First-principles data

formula; symmetry; theory; remark; result
B2 MnHg; -; DFT-PBE; not the ground state; total spin moment per formula unit 3.91 μB
Sc3PtN; P4/mmm; DFT (r2SCAN); -; total spin moment per formula unit 0.00 μB
ZrMnPt6; P4/mmm; DFT (r2SCAN); -; net moment per formula unit 5.0 μB
InCoGaF6; C2; DFT (r2SCAN); another spin order may be lower; total magnetic moment 3.00 μB/formula unit
TaPd5; Cmmm; DFT (r2SCAN); -; net moment 0.00 μB/formula unit
TiAl3N4; P-43m; DFT (LDA); -; magnetic moment 0.00 μB per formula unit
SrCuO; P4/nmm; DFT (r2SCAN); the magnetic order is undecided; magnetic moment per formula unit 0.25 μB
MnSnS3; R3m; DFT (LDA); another spin order may be lower; total spin moment per formula unit 2.70 μB
Ta2MoB6; P6/mmm; DFT (r2SCAN); -; net magnetic moment per formula unit 0.42 μB
La4RhSn2; P2_1/m; DFT (r2SCAN); -; magnetic moment 0.33 μB/formula unit
Sc6UO12; R-3; DFT (r2SCAN); -; magnetic moment 0.00 μB per formula unit
Fe2CrO4; Cmc2_1; r2SCAN+U; -; net moment per formula unit 2.00 μB